| formula | space group | functional | computed non-polar reference's band gap [eV] |
|---|---|---|---|
| LiB6C | Amm2 | DFT-r2SCAN | 1.68 |